First-principles data

r2SCAN+rVV10 shifted to the HSE06 gap gives C14H14Cu2I2N4 in P-1, No. 2 a long-wavelength refractive index of 1.98, an electronic part of the relative permittivity (εel) of 3.91, a refractive index at 589 nm of 2.13, an optical anisotropy Δn in the long-wavelength limit of 0.358, a 589 nm birefringence of 0.488 and an E_onset (direct absorption, α = 1/μm) of 2.48 eV.
r2SCAN+rVV10 shifted to the HSE06 gap gives PbRaSe2 in Pmm2, No. 25 a long-wavelength refractive index of 2.84, an electronic part of the relative permittivity (εel) of 8.04, a refractive index at 589 nm of 3.55, an optical anisotropy Δn in the long-wavelength limit of 0.351, a 589 nm birefringence of 1.063 and an E_onset (direct absorption, α = 1/μm) of 1.72 eV.
r2SCAN+U shifted to the HSE06 gap gives Ni3TiSb2(PO4)6 in R3 a long-wavelength refractive index of 1.85, an electronic part of the relative permittivity (εel) of 3.41, a refractive index at 589 nm of 1.91, an optical anisotropy Δn in the long-wavelength limit of 0.087, a 589 nm birefringence of 0.093 and an E_onset (direct absorption, α = 1/μm) of 2.68 eV.
r2SCAN+rVV10 shifted to the HSE06 gap predicts that Sn3O2F2 in Pnma, No. 62 has a long-wavelength refractive index of 2.08, an electronic part of the relative permittivity (εel) of 4.33, a refractive index at 589 nm of 2.20, an optical anisotropy Δn in the long-wavelength limit of 0.146, a 589 nm birefringence of 0.210 and an Abbe's number of 11.
r2SCAN shifted to the HSE06 gap gives Pb2TeO6 in P-31c, No. 163 a long-wavelength refractive index of 2.13, an electronic part of the relative permittivity (εel) of 4.54, a refractive index at 589 nm of 2.25, an optical anisotropy Δn in the long-wavelength limit of 0.043, a 589 nm birefringence of 0.003 and an E_onset (direct absorption, α = 1/μm) of 2.66 eV.
r2SCAN shifted to the HSE06 gap gives Cs2CaZn2O4 in C2/m a long-wavelength refractive index of 1.87, an electronic part of the relative permittivity (εel) of 3.49, a refractive index at 589 nm of 1.91, an optical anisotropy Δn in the long-wavelength limit of 0.038, a 589 nm birefringence of 0.040 and an Abbe's number of 29.
r2SCAN+U shifted to the HSE06 gap gives Tutton salt Tl2Ni(SO4)2·6H2O a long-wavelength refractive index of 1.64, an electronic part of the relative permittivity (εel) of 2.70, a refractive index at 589 nm of 1.66, an optical anisotropy Δn in the long-wavelength limit of 0.011, a 589 nm birefringence of 0.012 and an Abbe's number of 49. When it is measured, the refractive index is 1.6224 (at 589 nm, greatest principal value) and the size of the birefringence is 0.02 (monoclinic Tutton's salt, single crystal, at 589 nm).
r2SCAN shifted to the HSE06 gap predicts that VKP2S7 in C2, No. 5 has a long-wavelength refractive index of 2.18, an electronic part of the relative permittivity (εel) of 4.76, a refractive index at 589 nm of 2.28, an optical anisotropy Δn in the long-wavelength limit of 0.174, a 589 nm birefringence of 0.231 and an E_onset (direct absorption, α = 1/μm) of 2.47 eV.